Simulation summary

With r²SCAN, we obtain for MnNbP₂ (Pnma) a D(EF) of 0.29 per eV per atom.

With r²SCAN, we obtain for Sn₃GaNi₁₂ (P4/mmm) a D(EF) of 0.51 per eV per atom.

Calculations on IrMn₈Mo₃ (P3m1) with r²SCAN yield a D(EF) of 0.81 per eV per atom.

With r²SCAN, we obtain for ZnCu₁₆Sr₂ (R3m) a D(EF) of 0.30 per eV per atom.

With r²SCAN, we obtain for Sn₂CuY₃ (Pnma) a D(EF) of 0.58 per eV per atom.

Calculations on In₇Au₄La₃ (C2/m) with r²SCAN yield a D(EF) of 0.37 per eV per atom.

With r²SCAN, we obtain for Ag₂YbSi₂ (I4/mmm) a D(EF) of 0.45 per eV per atom.

With r²SCAN, we obtain for CmAtO₅ (C2/c) a D(EF) of 0.043 per eV per atom.

With r2SCAN+U, we obtain for Mn₄La₂Sr₂O₁₁ (I4/mmm) a D(EF) of 0.068 per eV per atom.

With r²SCAN, we obtain for Y3Au8Al3 (C2/m) a D(EF) of 0.40 per eV per atom.

Calculations on CsH2Te (Cmcm) with r2SCAN+rVV10 yield a D(EF) of 0.088 per eV per atom.

With r²SCAN, we obtain for CaBe2Ge2-type Ir₂TbSi₂ a D(EF) of 0.44 per eV per atom.